{"formula": "MgZn5CdSe7", "sg": "Cm", "xc": "MACE-MPA-0 (machine-learned potential)", "wavenumber of the lowest-lying optical phonon at the Brillouin zone centre (negative if imaginary) [1/cm]": 32.26}
{"formula": "amorphous HfO2", "case": "interstitial Co, mean over sites", "xc": "DFT-r2SCAN", "remark": "the same calculation in HSE06 failed its lab check; a learned potential made the glass", "(3+/2+) triple donor level above the valence band [eV]": 0.75, "(2+/+) double donor level above the valence band [eV]": 2.38, "(+/0) donor level above the valence band [eV]": 3.54}
{"formula": "orthorhombic Mg₃MnRu₃Sb₃O₂₀", "sg": "Cmm2", "xc": "DFT-r2SCAN", "magnetic moment per atom [μ_B/atom]": 0.1}
{"formula": "hexagonal BaCaNH", "sg": "P6₃mc", "xc": "DFT (LDA)", "theoretical bandgap [eV]": 1.8}